DFT results

Formula  Symmetry  Case  Functional  Result
TlTcO3  Fd-3m  -  DFT (PBEsol)  calculated energy band gap 0.0 eV
Mg<sub>2</sub>SiGeO<sub>6</sub>  R3, No. 146  -  DFT (PBEsol)  mean atomic volume 9 Å^3/atom
Pt3CuB  R3c  -  DFT (r2SCAN)  net spin moment 0.0 Bohr magnetons per atom
CaB4O7  Pmn21  -  hybrid DFT (HSE06)  calculated energy band gap 8.6 eV
ZnTiIr<sub>2</sub>  Fm-3m, No. 225  -1.6% biaxial strain in the (111) plane  PW91  calculated energy band gap 0.0 eV
Zn<sub>3</sub>SiSe  P3m1, No. 156  2D sheet, 1 layer  DFT-LDA  cleaving energy 0.5 J m⁻²
TiIrCoAl  P4mm  -  DFT (PBE)  calculated energy band gap 0.0 eV
InTiTaO<sub>6</sub>  P4<sub>2</sub>nm, No. 102  temperature: 300, bands: hse06, carriers: holes, doping: 19  phonons at Γ and the response to a field (r2SCAN)  effective polar phonon energy 81 meV